We ran PBE+U on BaFe4O6 in C2/m and found that its unit cell volume (Z = 2) is 272.8 Å³.

We ran GFN1-xTB (tight binding) on ZrTi3O8 in Immm and found that its conventional cell volume is 234.2 Å³ and its number of formula units Z is 2.

We ran r²SCAN on Mg2HgGe in Fm-3m and found that its cell volume V is 317.5 Å³, its number of formula units Z is 4 and its volume per atom is 19.84 Å³.

When Li6Ca2Rh6As7 in P-6 is calculated with r²SCAN+rVV10, the conventional cell volume (21 atoms) is 330.1 Å³.

We ran r²SCAN on AcZnSnH in P3m1 and found that its unit cell volume is 86.08 Å³ and its number of atoms in the cell is 4.

When PtAuAgZn in P4mm is calculated with r²SCAN, the unit cell volume (Z = 1) is 63.22 Å³.

When PtAl3 in Cmcm is calculated with LDA, the cell volume V is 234.6 Å³, the number of atoms in the cell is 16 and the volume per atom is 14.66 Å³.

We ran r²SCAN on CrFeRh4Ga2 in P4/mmm and found that its unit cell volume (Z = 1) is 108.1 Å³ and its volume per atom is 13.51 Å³.

When Mn3PtGe in P213 is calculated with r²SCAN, the volume of the unit cell is 305.8 Å³, the number of atoms in the cell is 20 and the volume per atom is 15.29 Å³.

We ran r²SCAN on cesium dihydrogen phosphate in P21 and found that its conventional cell volume (Z = 2) is 234.9 Å³ and its volume per atom is 14.68 Å³.

We ran PBEsol on NaBaAgHfSe4 in I-4 and found that its unit cell volume is 449.0 Å³, its number of formula units Z is 2 and its volume per atom is 28.06 Å³.

When PdPtS2 in Pmmm is calculated with r²SCAN, the cell volume V (4 atoms) is 75.12 Å³.

We ran PBEsol on ScNbAlGaSb2 in Cm and found that its unit-cell volume is 464.1 Å³ and its number of atoms in the cell is 24.

When Ba6MgSnO2 in Fm-3m is calculated with r²SCAN+rVV10, the unit cell volume is 1328 Å³, the number of atoms in the cell is 40 and the volume per atom is 33.19 Å³.

We ran r²SCAN on Mn2OsIr3Ga2 in P-4m2 and found that its conventional cell volume (8 atoms) is 109.9 Å³.

We ran PBEsol on Sc2RuSi in Fm-3m and found that its cell volume V (Z = 4) is 262.9 Å³ and its volume per atom is 16.43 Å³.

When CaMgTl2Al in I-4m2 is calculated with optB88-vdW, the volume of the conventional unit cell is 264.7 Å³ and the number of formula units Z is 2.

We ran PBEsol on NbAu3 in P4/nmm and found that its unit-cell volume is 138.1 Å³ and its number of formula units Z is 2.

We ran r²SCAN on potassium hexafluoroniobate in P42/mcm and found that its volume of the conventional unit cell (16 atoms) is 267.8 Å³ and its volume per atom is 16.74 Å³.

When NbWCuAl3 in R3m is calculated with PBEsol, the conventional cell volume (hexagonal axes) is 257.0 Å³ and the number of formula units Z is 3.

When WMo7N8 in P2/m is calculated with PBE, the cell volume V is 161.6 Å³, the number of atoms in the cell is 16 and the volume per atom is 10.10 Å³.

We ran OFR2 on ScTa2Ru3 in P4/mmm and found that its volume of the conventional unit cell (Z = 1) is 94.41 Å³.

When NaSr2Sn3 in Cmcm is calculated with r²SCAN+rVV10, the volume of the unit cell (24 atoms) is 799.9 Å³.

When La6In5Sn in Cmmm is calculated with r²SCAN, the volume of the unit cell is 742.6 Å³, the number of atoms in the cell is 24 and the volume per atom is 30.94 Å³.